{"formula": "CsCl-type iron monosilicide", "xc": "r2SCAN", "density [g/cm³]": 6.87, "cohesive energy [eV/atom]": 4.94, "states at Fermi level [per eV per atom]": 0.129, "expt.": "FeSi (P213): density 6.18 g/cm³"}
{"formula": "CaNiO3 (calcium nickel oxide)", "sg": "#221", "xc": "r2SCAN", "density [g/cm³]": 4.755, "mean distance to the nearest neighbour [Å]": 2.011, "lattice constant a [Å]": 3.715, "mean distance from the Ca site to its 12 nearest neighbours [Å]": 2.627}
{"formula": "Tc2N (technetium nitride)", "sg": "#194", "xc": "r2SCAN", "density [g/cm³]": 10.44, "energy above competing phases [meV/atom]": -27, "cohesive energy [eV/atom]": 5.98, "states at Fermi level [per eV per atom]": 0.46}
{"formula": "Y10C3Sb4", "sg": "#139", "xc": "r2SCAN", "density [g/cm³]": 5.71, "energy above competing phases [meV/atom]": 41, "cohesive energy [eV/atom]": 5.23, "states at Fermi level [per eV per atom]": 0.62}
{"formula": "Sr2TeS", "sg": "#123", "xc": "PBEsol", "density [g/cm³]": 4.380, "mean distance to the nearest neighbour [Å]": 3.165, "mean distance from Te to its 6 nearest neighbours [Å]": 3.166, "mean distance from S to its 6 nearest neighbours [Å]": 3.166}
{"formula": "K2PtCl6-type rubidium hexachlorotellurate", "xc": "r2SCAN+rVV10", "density [g/cm³]": 3.25, "energy above competing phases [meV/atom]": -87, "cohesive energy [eV/atom]": 2.90, "expt.": "density 3.146 g/cm³"}
{"formula": "AgHg2GaS4 (silver mercury gallium sulfide)", "sg": "#121", "xc": "r2SCAN", "density [g/cm³]": 6.19, "energy above competing phases [meV/atom]": 18, "cohesive energy [eV/atom]": 2.73}
{"formula": "La0.71Zr0.29O1.65 glass", "xc": "r2SCAN+rVV10", "remark": "a learned potential made the glass", "density [g/cm³]": 6.03}
{"formula": "intermetallic TaFePt6", "sg": "#123", "xc": "r2SCAN", "density [g/cm³]": 19.3}
{"formula": "intermetallic Li3Cu6Al", "sg": "#11", "xc": "r2SCAN", "density [g/cm³]": 5.77, "energy above competing phases [meV/atom]": 55, "cohesive energy [eV/atom]": 3.22, "states at Fermi level [per eV per atom]": 0.25}
{"formula": "Al0.89Nb0.11Ox glass", "xc": "r2SCAN+rVV10", "remark": "a learned potential made the glass", "density [g/cm³]": 3.47}
{"formula": "dysprosium oxysulfate", "sg": "#15", "xc": "r2SCAN", "density [g/cm³]": 7.16, "energy above competing phases [meV/atom]": -65}
{"formula": "intermetallic Ba4Sr5", "sg": "#139", "xc": "r2SCAN", "density [g/cm³]": 2.95}
{"formula": "silicon pyrophosphate", "sg": "#5", "xc": "r2SCAN", "density [g/cm³]": 3.45, "energy above competing phases [meV/atom]": 52, "cohesive energy [eV/atom]": 5.59, "expt.": "SiP2O7 (AIII, monoclinic, P21/c): density 3.046 g/cm³ (single crystal, X-ray density, X-ray diffraction)"}
{"formula": "Mg2Ag6In", "sg": "I4/mmm", "xc": "r2SCAN", "density [g/cm³]": 8.25, "energy above competing phases [meV/atom]": 29, "cohesive energy [eV/atom]": 2.66, "states at Fermi level [per eV per atom]": 0.27}
{"formula": "Ba2Ni3N2", "sg": "Aea2", "xc": "r2SCAN", "density [g/cm³]": 5.90}